DFT results

+0.58%-strained InP with cadmium doping of 1×10¹³ cm⁻³ by effective-mass theory with HSE06 parameters and dopant level, in ionisation statistics -> freeze-out temp. 46.5 K